Calculated properties

Crystal, Space group, Functional, Re εr at 633 nm wavelength, Imaginary part of the dielectric function at 633 nm
Ti5Mn4Al, P4/mmm, r²SCAN, 7.5, 26
Ti3Nb, Pmmn, r²SCAN, 0.72, 28
FeNiRh, I4mm, r²SCAN, -6.0, 27
Rb2CuTe2, C2/m, r2SCAN+rVV10, 2.1, 0.26
YZn3, Cmcm, r²SCAN, -1.3, 20
KIr2As2, I4/mmm, r²SCAN, 11, 8.5
Ni3In, Pm-3m, r²SCAN, -15, 19
Hf2CuAl, Amm2, r²SCAN, -1.1, 12
SrBi, P63/mmc, r2SCAN+rVV10, 5.4, 1.4
Sr2AgAuAs2, P-6m2, r2SCAN+rVV10, 15, 5.1
monoclinic Cu6Sn5, -, r²SCAN, -26, 26
W3B2, P4/mbm, r²SCAN, -16, 25
Y4PdZn, F-43m, r²SCAN, -1.8, 19
CsCl-type DyAl, -, r²SCAN, -1.0, 34
CaCu3Ge, Cmcm, r²SCAN, -11, 15
Sn3SeS2, Immm, r2SCAN+rVV10, 19, 32